Simulation summary

Task: estimate the PET-MAD-S 1.6 (machine-learned potential) result for Rb$_5$BrI$_4$ (I4/mmm, #139) (remark: without LO-TO splitting).
Answer: ω$_{max}$(Γ) 99 1/cm

Task: estimate the r2SCAN+U result for Li$_3$Ni$_2$PdO$_6$ (C2/m, #12).
Answer: E$_f$ -1.45 eV per atom

Task: estimate the vdW-DF result for a Ti$_4$SiC$_2$Sb(11$\bar{2}$0) slab (P$\bar{6}$m2, #187) (film thickness 6.2 Å).
Answer: average DOS within approximately ±0.2 eV of the Fermi level 0.649 states/eV per atom

Task: estimate the r2SCAN+rVV10 result for Gd$_7$RuI$_{12}$ (R$\bar{3}$, #148).
Answer: stiffness coefficient c$_{15}$ -1.5 GPa

Task: estimate the HSE06 result for HgAlTeI (P3m1, #156).
Answer: calculated energy band gap 2.59 eV

Q: What does r2SCAN give for low-cristobalite gallium phosphate?
A: The pressure derivative of the band gap is 27.9 meV/GPa, the calculated dE_g/d ln V is -0.53 eV, the calculated volume deformation potential of the minimum direct band gap is -0.53 eV and the inverse volume compressibility is 19.2 GPa.

Task: estimate the the study of a defect (r2SCAN, against HSE06's band edges) result for Mg on Sc's site in BiScO4 (P2/c).
Answer: dopant formation energy at mid-gap 1.04 eV

Q: What does r2SCAN give for TmPt4 (Imma)?
A: The E$_f$ is -0.91 eV per atom.

Q: What does r2SCAN give for La2MgPt6B (R-3m)?
A: The unscreened intraband plasma energy is 2.88 eV, the lowest of the three principal unscreened plasma energies is 1.74 eV, the lowest-energy plasmon is 12.67 eV, the solar-weighted absorptance of an optically thick sample is 48 %, the daylight transmittance of a 10 nm film is 23 % and the width of the hyperbolic frequency range is 0.00 eV.

Q: What does r2SCAN+rVV10 give for the monoclinic Ta$_2$Te$_3$(20$\bar{1}$)/tetragonal BiOF(001) interface (remark: this method failed a lab check: work of separation)?
A: The work of separation (WoS) is 0.305 J/m^2.

Q: What does PET-MAD-S 1.6 (machine-learned potential) give for Mg6S5Se (C2/m)?
A: The lowest zone-center optical phonon frequency (negative if imaginary) is 135.6 1/cm, the κ$_l$,avg (300 K) is 5.766 W/(m·K) and the isotopically pure lattice thermal conductivity κ$_{pure}$ at 300 K, averaged over x, y and z is 5.881 W/(m·K).

Task: estimate the r2SCAN+rVV10 with HSE06 band edges result for Se$_\text{Cl}$ in actinium chloride (P6$_3$/m, #176) (remark: further charges may be stable).
Answer: transition level ε(0/−) measured from the VBM 2.76 eV and transition level ε(0/−) measured down from the CBM 3.61 eV

Q: What does r2SCAN give for Nb2Ga (I4/mcm)?
A: The ħω_p is 3.82 eV, the r.m.s. Fermi speed is 4.21 ×10⁵ m/s, the product of electrical resistivity ρ and carrier mean free path λ is 14.5 ×10⁻¹⁶ Ω m², the ω$_p$,min is 3.47 eV, the Drude plasma energy (maximum over directions) is 4.44 eV and the best-axis ρλ is 10.2 ×10⁻¹⁶ Ω m².

Task: estimate the r2SCAN+rVV10 result for Pb$_4$AsP$_3$ (P$\bar{3}$, #147).
Answer: mass density 7.07 g/cm3, energy above the lowest-energy combination of other phases -7 meV per atom and cohesive energy per atom 3.33 eV per atom

Task: estimate the GW (G0W0 from HSE06) result for Ge$_3$SeTe$_2$ (P$\bar{3}$m1, #164).
Answer: calculated direct band gap 0.390 eV

Q: What does r2SCAN give for Sr$_4$Cu$_2$O$_7$ (P2$_1$/c, #14)?
A: The average LO phonon energy is 44 meV.

Task: estimate the r2SCAN+U result for Mn$_5$VO$_8$ (C2/m, #12).
Answer: opposite-spin valence band edge below the VBM 0.08 eV and width of the fully spin-polarized energy window above the CBM 0.71 eV

Task: estimate the PET-MAD-S 1.6 (machine-learned potential) result for B$_2$Ga$_2$Al$_3$As$_7$ (R3m, #160).
Answer: lowest zone-center optical phonon frequency (negative if imaginary) 43.17 1/cm

Task: estimate the r2SCAN+rVV10 result for Fm-3m Au(111) on I41/a ZrGeO4(103), fit 3.
Answer: shortest interatomic distance across the interface 2.23 Å and interfacial dipole energy -1.26 eV

Task: estimate the HSE06 result for a (11-20)-oriented surface of ordered Rb0.5K2.5As (P3m1, No. 156) (8.7 Å thick layer).
Answer: E$_{vac}$ − E$_{CBM}$ 2.08 eV

Task: estimate the r2SCAN result for Sn-119 Mossbauer data on Ag$_5$Au$_5$Sn$_2$ (C2/m, #12).
Answer: Sn isomer shift δ (vs. CaSnO$_3$ or SnO$_2$) 2.16 mm/s

Q: What does r2SCAN give for FeRu$_4$Ir$_3$ (Pmn2$_1$, #31)?
A: The occupation n_3d per Fe atom is 6.5, the band center ε_3d − E$_F$ of occupied Fe states is -3.48 eV, the occupation n_4d per Ru atom is 7.2, the band center ε_4d − E$_F$ of occupied Ru states is -3.34 eV, the occupation n_5d per Ir atom is 7.8 and the band center ε_5d − E$_F$ of occupied Ir states is -3.97 eV.

Task: estimate the r2SCAN result for Pd$_7$InAs$_2$Te$_2$ (I4/mmm, #139).
Answer: occupation n_4d per Pd atom 9.2, band center ε_4d − E$_F$ of occupied Pd states -3.21 eV, occupation n_5s per In atom 1.2, band center ε_5s − E$_F$ of occupied In states -5.91 eV, occupation n_5p per In atom 2.0 and band center ε_5p − E$_F$ of occupied In states -3.70 eV

Task: estimate the r2SCAN+rVV10 result for Fr$_2$PbBi$_2$ (C2/m, #12).
Answer: partial DOS of Pb 6s states at E$_F$ per eV and Pb atom 0.014, partial DOS of Pb 6p states at E$_F$ per eV and Pb atom 0.042, partial DOS of Bi 6s states at E$_F$ per eV and Bi atom 0.006 and partial DOS of Bi 6p states at E$_F$ per eV and Bi atom 0.083